| crystal | symmetry | system | method | remark | result |
|---|---|---|---|---|---|
| tetragonal Mg2HgCdS4 | I-42m | Hg vacancy defect (Vac_Hg) | DD-RSH-CAM | further charges may be stable | transition level above valence band (+4/+2) 0.66 eV; transition level below conduction band (+4/+2) 2.61 eV; transition level above valence band (+2/0) 1.37 eV; transition level below conduction band (+2/0) 1.90 eV; transition level above valence band (0/-2) 1.67 eV; transition level below conduction band (0/-2) 1.61 eV |
| orthorhombic BaAg2SnSe4 | I222 | substitutional Al impurity at the Sn site (Al_Sn) | r2SCAN+rVV10 with HSE06 band edges | Its formation energy is below zero at every Fermi level, so either the crystal takes up this defect in bulk, or a competing phase that would limit it isn't listed | transition level above valence band (0/-1) 0.03 eV; transition level below conduction band (0/-1) 0.83 eV |
| monoclinic Ba2Sc2(B2O5)(BO3)2 | C2/c | B vacancy defect (Vac_B), Wyck. 8f, x/a = 0.05, y/b = 0.33, z/c = 0.91 | HSE06 | - | transition level above valence band (+2/+1) 0.27 eV; transition level below conduction band (+2/+1) 5.05 eV; transition level above valence band (+1/0) 1.66 eV; transition level below conduction band (+1/0) 3.66 eV; transition level above valence band (0/-1) 2.34 eV; transition level below conduction band (0/-1) 2.98 eV |
| orthorhombic BaSi6N8 | Imm2 | substitutional C impurity at the N site (C_N), Wyckoff position 4d (0, 0.32, 0.14) | r2SCAN with HSE06 band edges | - | transition level above valence band (+1/0) 0.46 eV; transition level below conduction band (+1/0) 4.05 eV; transition level above valence band (0/-1) 1.74 eV; transition level below conduction band (0/-1) 2.78 eV |